PBEsol predicts that monoclinic Mg6S2SeTe3 (Cm) has a unit-cell volume (24 atoms) of 686.7 Å³.
r2SCAN+rVV10 predicts that monoclinic Y4PoTe5 (Cm) has a unit-cell volume (20 atoms) of 697.8 Å³.
r2SCAN+rVV10 gives triclinic SnI2Cl6 (P-1) a unit-cell volume of 275.6 Å³ and a number of formula units Z of 1.
PBEsol predicts that trigonal Pb3Hf2TiO9 (P3m1) has a unit-cell volume of 202.9 Å³ and a number of atoms in the cell of 15.
PET-OMat-S (machine-learned potential) predicts that Y2ScAlO6 (P-6m2) has a unit-cell volume of 129.0 Å³ and a number of atoms in the cell of 10.
r2SCAN+rVV10 predicts that triclinic PbIrF7 (P-1) has a unit-cell volume (Z = 2) of 239.0 Å³.
r²SCAN gives In2SiS4 (I-4) a unit-cell volume (Z = 2) of 362.6 Å³.
AM05 gives SnSi7 (P3m1) a unit-cell volume of 172.7 Å³ and a number of formula units Z of 1.
HSE06 predicts that hexagonal HfPt2Ga (P63/mmc) has a unit-cell volume of 136.1 Å³ and a number of atoms in the cell of 8.
r²SCAN gives hexagonal Ta3SiB4 (P-6m2) a unit-cell volume (Z = 1) of 86.56 Å³.
SG4 predicts that orthorhombic Ba2Y2Te3SeH2 (Fmmm) has a unit-cell volume (Z = 4) of 1153 Å³.
revPBE gives orthorhombic NaMnF3 (Pnma) a unit-cell volume (Z = 4) of 278.0 Å³ and a volume per atom of 13.90 Å³.
r²SCAN predicts that tetragonal DyPd7Au4 (P4/mmm) has a unit-cell volume (Z = 1) of 197.8 Å³.
optB88-vdW gives rock-salt PbSe a unit-cell volume of 248.0 Å³ and a number of formula units Z of 4.
r²SCAN gives monoclinic AgSbO3 (C2/m) a unit-cell volume of 282.8 Å³ and a number of formula units Z of 4.
LDA predicts that orthorhombic NbMo3Se8 (Pmm2) has a unit-cell volume (Z = 1) of 238.6 Å³.
PBEsol predicts that hexagonal NaBeSb (P63/mmc) has a unit-cell volume of 136.1 Å³, a number of formula units Z of 2 and a volume per atom of 22.69 Å³.
r²SCAN predicts that Zn4S2SeTe (Pm) has a unit-cell volume of 180.0 Å³ and a number of atoms in the cell of 8.
r²SCAN gives orthorhombic Sc4TaN5 (Immm) a unit-cell volume (20 atoms) of 221.4 Å³.
TM predicts that LiLa2AuO2Se2 (P-4m2) has a unit-cell volume of 150.7 Å³ and a number of formula units Z of 1.
r²SCAN gives tetragonal Ta6VRu (I4/mmm) a unit-cell volume of 269.6 Å³ and a number of atoms in the cell of 16.
LDA gives rhombohedral Bi2SSe2 (R-3m) a unit-cell volume (hexagonal axes) of 394.4 Å³, a number of formula units Z of 3 and a volume per atom of 26.29 Å³.
r2SCAN+rVV10 predicts that monoclinic Rb3Pb2NpTe6 (C2/m) has a unit-cell volume (24 atoms) of 926.9 Å³.
PBEsol predicts that ScAl5N6 (C2/m) has a unit-cell volume (24 atoms) of 211.6 Å³ and a volume per atom of 8.816 Å³.
r2SCAN+U+rVV10 gives monoclinic Sr2VBr6 (C2/m) a unit-cell volume of 558.7 Å³, a number of formula units Z of 2 and a volume per atom of 31.04 Å³.
r2SCAN+rVV10 predicts that tetragonal Y2HS2 (P4/nmm) has a unit-cell volume (10 atoms) of 178.6 Å³.
PBE gives cubic ordered Si0.125Ge0.875 (P-43m) a unit-cell volume of 188.2 Å³ and a number of atoms in the cell of 8.
r²SCAN gives rhombohedral InAlNSb (R3m) a unit-cell volume (hexagonal axes, 12 atoms) of 259.1 Å³ and a volume per atom of 21.59 Å³.
PBEsol gives trigonal Zn4S3O (P3m1) a unit-cell volume of 138.0 Å³ and a number of atoms in the cell of 8.
r²SCAN gives hcp Pb (P63/mmc) a unit-cell volume (2 atoms) of 61.92 Å³ and a volume per atom of 30.96 Å³.
r²SCAN gives monoclinic Ba6Gd2Os3O18 (C2/m) a unit-cell volume of 858.4 Å³, a number of formula units Z of 2 and a volume per atom of 14.80 Å³.
PBEsol predicts that Na2BeSiO4 (Pc) has a unit-cell volume (Z = 2) of 172.3 Å³.